tetragonal V₃MnPd₁₂ in P4/mmm, #123 was studied in r2SCAN, where its nearest neighbours (V–Pd) equals 2.67 Å, its nearest neighbours (Mn–Pd) equals 2.73 Å and its nearest neighbours (Pd–Pd) equals 2.73 Å. Within r2SCAN, cubic ScMgRh₂ in Fm-3m, #225 is found to have a nearest neighbours (Mg–Rh) of 2.73 Å and a nearest neighbours (Sc–Rh) of 2.73 Å. Within r²SCAN+rVV10, monoclinic AuMo₆Se₆ in C2/m, #12 is found to have a nearest neighbours (Au–Se) of 2.51 Å and a nearest neighbours (Mo–Se) of 2.56 Å. Within r2SCAN, monoclinic La₂PdGe in P2₁/m, #11 is found to have a nearest neighbours (Pd–Ge) of 2.88 Å and a nearest neighbours (La–Pd) of 3.08 Å. CsSb(SO4)2 in P212121 was studied in r2SCAN, where its nearest neighbours (S–O) equals 1.44 Å, its nearest neighbours (Sb–O) equals 2.06 Å and its nearest neighbours (Cs–O) equals 3.09 Å. Within r2SCAN, U2Mn12P7 in P-6 is found to have a nearest neighbours (Mn–P) of 2.31 Å and a nearest neighbours (U–P) of 2.90 Å. Within r2SCAN, tetragonal Pt₅GeAs in P4/mmm, #123 is found to have a nearest neighbours (Pt–As) of 2.54 Å and a nearest neighbours (Pt–Ge) of 2.78 Å. Within r²SCAN+U, AgNiF5 in C2/c is found to have a nearest neighbours (Ni–F) of 1.93 Å and a nearest neighbours (Ag–F) of 1.94 Å. monoclinic Nd₄B₄O₁₁F₂ in C2/c, #15 was studied in r2SCAN, where its nearest neighbours (B–O) equals 1.36 Å, its nearest neighbours (Nd–O) equals 2.37 Å and its nearest neighbours (Nd–F) equals 2.49 Å. Within r²SCAN+rVV10, rhombohedral Cs₄CdP₂ in R-3m, #166 is found to have a nearest neighbours (Cd–P) of 2.39 Å and a nearest neighbours (Cs–P) of 3.48 Å. monoclinic La₂ScZrSb₄ in P2/m, #10 was studied in r²SCAN+rVV10, where its nearest neighbours (Sc–Sb) equals 2.97 Å, its nearest neighbours (Zr–Sb) equals 2.97 Å and its nearest neighbours (La–Sb) equals 3.21 Å. Within r²SCAN+rVV10, rhombohedral Ba₂Zn₂I in R-3m, #166 is found to have a nearest neighbours (Zn–Zn) of 2.66 Å, a nearest neighbours (Ba–Zn) of 3.42 Å and a nearest neighbours (Ba–I) of 3.66 Å. orthorhombic Mo₃Rh₃Pd₂ in Immm, #71 was studied in r2SCAN, where its nearest neighbours (Mo–Rh) equals 2.69 Å, its nearest neighbours (Rh–Rh) equals 2.69 Å, its nearest neighbours (Pd–Pd) equals 2.72 Å and its nearest neighbours (Mo–Mo) equals 2.73 Å. rhombohedral CsYZn₂Cl₈ in R-3, #148 was studied in r²SCAN+rVV10, where its nearest neighbours (Zn–Cl) equals 2.18 Å, its nearest neighbours (Y–Cl) equals 2.64 Å and its nearest neighbours (Cs–Cl) equals 3.68 Å. Within r2SCAN, monoclinic MgAl₂O₄ in Cm, #8 is found to have a nearest neighbours (Al–O) of 1.79 Å and a nearest neighbours (Mg–O) of 1.91 Å. orthorhombic Ba₂ZnPuS₅ in Cmc2₁, #36 was studied in r²SCAN+rVV10, where its nearest neighbours (Zn–S) equals 2.26 Å, its nearest neighbours (Pu–S) equals 2.61 Å and its nearest neighbours (Ba–S) equals 3.06 Å.